* YRh2Zn3 in P6/mmm, no. 191: DFT (PBEsol) volume of the unit cell 97.12 Å³, number of atoms in the cell 6, volume per atom 16.19 Å³
* Co4Ni4N in I4/mmm, no. 139: DFT (PBEsol) conventional cell volume 179.0 Å³, number of formula units Z 2
* Fe9Ni16Hg4Bi in P4/mmm, no. 123: r2SCAN meta-GGA conventional cell volume 420.3 Å³, number of atoms in the cell 30
* Mn2PdZn in P4/mmm, no. 123: PET-OMat-S (machine-learned potential) (remark: not the ground state) cell volume V (4 atoms) 58.77 Å³
* GdScFe4 in F-43m: MACE-MPA-0 (machine-learned potential) (remark: not the ground state) volume of the unit cell (Z = 4) 366.3 Å³
* TaRuNiAl in P4mm, no. 99: SevenNet-0 (machine-learned potential) (remark: doubtful: it relaxed to a cell whose proportions differ from the given one's by over 8%) unit cell volume (Z = 1) 57.45 Å³
* AuCu3-type YSn3: r2SCAN meta-GGA cell volume V 103.8 Å³, number of atoms in the cell 4, volume per atom 25.94 Å³
* Cs2HgZnF6 in R-3m, no. 166: r2SCAN+rVV10 unit cell volume (hexagonal axes) 1058 Å³, number of formula units Z 6